Simulation summary

With r²SCAN+U, we obtain for Ac2CuO4 in P4/nmm a total spin moment of 0.00 μB per formula unit.
Calculations on Mn2Pd5Au in Pbam with r²SCAN yield a magnetic moment per formula unit of 9.39 μB.
Calculations on Hf13Mo3N16 in R3m with r²SCAN yield a net magnetic moment per formula unit of 0.00 μB.
Calculations on Ba7In4HfNb4O24 in R3m with r²SCAN yield a total magnetic moment of 0.00 μB per formula unit.